Calculated properties

Ag2VO(P2O7) (space group P21/c) was studied in r²SCAN+U, where its mean Bader basin volume (Ag) equals 19.8 Å³, its mean Bader basin volume (V) equals 7.3 Å³, its mean Bader basin volume (P) equals 2.8 Å³ and its mean Bader basin volume (O) equals 13.8 Å³.

Within r²SCAN+rVV10 with HSE06 band edges, Th3N4 (01-15) on ZnSnF6 (11-20) is found to have a valence offset (film less substrate) of 5.75 eV and a conduction offset (film less substrate) of 1.66 eV.

Within SevenNet-0 (machine-learned potential), Br6PtTa (space group C2/m, no. 12) (remark: doubtful: it includes the strain energy of another functional's geometry) is found to have a formation energy of -0.66 eV/atom.

amorphous Si56Ge23Na21 oxide was studied in r²SCAN+rVV10 (remark: a learned potential made the glass), where its harmonic heat capacity (100 K) equals 0.278 J/(g K), its harmonic heat capacity (150 K) equals 0.412 J/(g K), its harmonic heat capacity (200 K) equals 0.520 J/(g K), its harmonic heat capacity (250 K) equals 0.607 J/(g K), its harmonic heat capacity (300 K) equals 0.678 J/(g K) and its harmonic heat capacity (400 K) equals 0.784 J/(g K).

K2MnP2S6 (space group P2_1/c, no. 14) was studied in r²SCAN+rVV10, where its bulk over shear modulus equals 1.90, its longitudinal sound speed equals 3.94 km/s, its transverse sound speed equals 2.19 km/s, its mean sound speed equals 2.44 km/s, its Debye temperature equals 252 K and its minimum lattice thermal conductivity equals 0.56 W/(m K).

wurtzite-stannite CZGeS was studied in r2SCAN, where its electrons per atom (filled shells, Cu 3d) equals 9.8, its band centre from the valence band top (filled shells, Cu 3d) equals -1.96 eV, its electrons per atom (filled shells, Zn 3d) equals 10, its band centre from the valence band top (filled shells, Zn 3d) equals -7.51 eV, its electrons per atom (filled shells, Ge 4s) equals 1.2 and its band centre from the valence band top (filled shells, Ge 4s) equals -11.08 eV.

Within r2SCAN, N5Nb5O14Sr10 (space group C2/m, no. 12) is found to have an electrons per atom (filled shells, Nb 4d) of 2.8, a band centre from the Fermi level (filled shells, Nb 4d) of -5.49 eV, an electrons per atom (filled shells, O 2p) of 5.1, a band centre from the Fermi level (filled shells, O 2p) of -5.04 eV, an electrons per atom (filled shells, N 2p) of 4.3 and a band centre from the Fermi level (filled shells, N 2p) of -3.46 eV.

Within r2SCAN, In2WO6 (space group P42/mnm) (at 300 K) is found to have a median free path (heat carriers) of 43 nm, a median speed (heat carriers) of 3.0 km/s and a median lifetime (heat carriers) of 11 ps.